DFT results

| formula | space group | method | unit-cell volume [Å³] | number of formula units Z |
|---|---|---|---|---|
| SiO2 | I41/amd | GGA-PBE | 106.4 | 4 |